According to r²SCAN+U, CsFeF4 (space group Pmma) has a hull distance of 0.0 meV per atom and a density of 4.38 g/cm³.
At the r²SCAN+U level, Li5Co3O8 (space group C2/m) shows a hull distance of 11 meV per atom and a density of 4.46 g/cm³.
At the DFT-r2SCAN level, Ti3PbO7 (space group P2_1/m) shows a hull distance of 0.0 meV per atom, a cohesive energy of 6.32 eV/atom, a density of 5.74 g/cm³ and an E_form (SOC) of -2.949 eV/atom. Experiment gives Ti3PbO7 (P21/m) a density of 5790 kg/m³ (monoclinic).
At the DFT-r2SCAN level, ErNd3Rb4O8 (space group R-3m) shows a hull distance of 11 meV per atom and a density of 6.06 g/cm³.
According to r²SCAN+U, Ba4FeNbO8 (space group P21/c) has a hull distance of 0.0 meV per atom and a density of 5.81 g/cm³.
According to DFT-r2SCAN, Sn5Ag3P6 (space group I-43m) has a hull distance of 19 meV per atom, a cohesive energy of 3.27 eV/atom, a density of 5.62 g/cm³ and an E_form (SOC) of -0.037 eV/atom.
At the DFT-r2SCAN level, V2KRbO6 (space group C2/c) shows a hull distance of 17 meV per atom, a cohesive energy of 5.32 eV/atom and a density of 3.02 g/cm³.
At the r²SCAN+rVV10 level, Pa2LiCs3Se6 (space group C2/m) shows a hull distance of 18 meV per atom, a cohesive energy of 4.44 eV/atom, a density of 5.65 g/cm³ and an E_form (SOC) of -1.618 eV/atom.
At the DFT-r2SCAN level, Nd3CoGaS7 (space group P63) (remark: 4f levels left out) shows a hull distance of 11 meV per atom, a density of 4.95 g/cm³ and a M_tot (excl. 4f) of 0.00 μB per formula unit.
According to r²SCAN+U+rVV10, PuCuBr6 (space group C2/m) has a hull distance of 43 meV per atom, a density of 5.37 g/cm³ and an E_form (SOC) of -1.125 eV/atom.
According to r²SCAN+rVV10, Al2CuCl8 (space group P2_1/c) has a hull distance of 33 meV per atom, a cohesive energy of 3.55 eV/atom and a density of 2.39 g/cm³.
According to DFT-r2SCAN, Pt3Nb2S8 (space group Pbam) has a hull distance of 0.0 meV per atom, a cohesive energy of 4.99 eV/atom, a density of 6.36 g/cm³ and an E_form (SOC) of -0.869 eV/atom.
At the DFT-r2SCAN level, AgPtPS2 (space group Cmc21) shows a hull distance of 10 meV per atom, a cohesive energy of 4.01 eV/atom, a density of 7.19 g/cm³ and an E_form (SOC) of -0.438 eV/atom.
At the r²SCAN+rVV10 level, NpK2GeSe4 (space group P2/m) shows a hull distance of 56 meV per atom, a cohesive energy of 3.96 eV/atom, a density of 5.16 g/cm³ and an E_form (SOC) of -1.256 eV/atom.
According to r²SCAN+U, Nb8FeMn3O24 (space group P2) has a hull distance of 1 meV per atom and a density of 5.30 g/cm³.
According to r²SCAN+rVV10, RbGeI3 (space group Pna2_1) has a hull distance of 9 meV per atom, a cohesive energy of 2.73 eV/atom, a density of 4.40 g/cm³ and an E_form (SOC) of -0.868 eV/atom.